First-principles data

PBEsol gives CsK3Au4 (space group Im-3m) a unit cell volume of 498.6 Å³, a number of formula units Z of 2 and a volume per atom of 31.16 Å³.
r2SCAN predicts that MoWO₆ (space group Amm2) has a unit cell volume of 226.2 Å³ and a number of formula units Z of 2.
PET-MAD-S 1.6+D3(BJ) (machine-learned potential) predicts that YLiCs₂Br₆ (space group Fm-3m) has a unit cell volume of 1320 Å³ and a number of atoms in the cell of 40.
PBEsol predicts that AlCu₂Nb (space group Fm-3m) has a unit cell volume of 220.5 Å³ and a number of atoms in the cell of 16.